DFT results

Compound & Space group & Functional & Minimum optical mode frequency at Γ from a machine-learning force field (MLFF, imaginary modes negative) [cm-1] & Highest Γ-point phonon frequency without LO-TO splitting (machine-learning potential) [cm-1] & Lowest cell-doubling zone-boundary phonon frequency (MLIP, imaginary modes shown as negative) [cm-1] & Imaginary soft-mode frequency from an ML potential (most negative value, 0 if none) [cm-1] & MLIP maximum phonon frequency [cm-1] & ⟨ω$_{ph}$⟩ (ML potential) [cm-1] \\
\hline
RhBi & P213 & PET-OMat, harmonic, on a structure that the potential relaxed and DFT didn't & 57 & 124 & 30 & 0 & 133 & 89 \\